Simulation summary

Compound, Symmetry, Method, Result
Cr3Ge, Pm-3n, DFT (LDA), unit cell volume 90.52 Å³; number of formula units Z 2
tetragonal SrMg2Si, No. 129, DFT-r2SCAN, unit cell volume 208.1 Å³; number of formula units Z 2
monoclinic HfSe2I2, No. 12, DFT-HSE06, unit cell volume (Z = 4) 750.4 Å³
rock-salt CdO, -, r2SCAN+rVV10, unit cell volume (Z = 4) 103.0 Å³
tetragonal LaZnGa3, No. 107, DFT-r2SCAN, unit cell volume 198.5 Å³; number of formula units Z 2
monoclinic Au6Bi3Te2Se, No. 8, DFT (LDA), unit cell volume 563.8 Å³; number of atoms in the cell 24
Ga2ScAlO6, P4/mmm, DFT-PBE, unit cell volume (Z = 1) 118.5 Å³; volume per atom 11.85 Å³
orthorhombic Mg2In4AlZnSn4, No. 23, DFT-r2SCAN, unit cell volume 595.6 Å³; number of formula units Z 2; volume per atom 24.82 Å³
hexagonal TaN, No. 194, DFT-PBE, unit cell volume (Z = 2) 43.14 Å³
orthorhombic Bi2TiO5, No. 62, DFT-r2SCAN, unit cell volume (Z = 4) 489.0 Å³; volume per atom 15.28 Å³
tetragonal BaPt2Zn2, No. 139, r2SCAN+SOC, unit cell volume (Z = 2) 208.3 Å³
trigonal Cd5ZnS5Se, No. 156, DFT-PBE, unit cell volume 307.6 Å³; number of formula units Z 1
trigonal Ir2Ga2Si, No. 164, DFT-PBEsol, unit cell volume 75.55 Å³; number of formula units Z 1; volume per atom 15.11 Å³
monoclinic Sr3Ir2O9, No. 5, DFT-r2SCAN, unit cell volume (Z = 2) 355.6 Å³; volume per atom 12.70 Å³
trigonal LiBF4, No. 152, DFT-PBE, unit cell volume (18 atoms) 248.9 Å³
ScReNi4, F-43m, HSE03, unit cell volume (24 atoms) 308.1 Å³